compound; system; functional; remark; dopant-induced potential step at the SiO2/SiC interface (positive when SiO2 bands rise relative to SiC) [eV]
Al in place of Si at the interface of SiO2 on 4H-SiC(0001); 1.74×10¹⁴ per cm²; HSE06; "includes band bending; an idealized interface; this method failed its lab check"; 0.33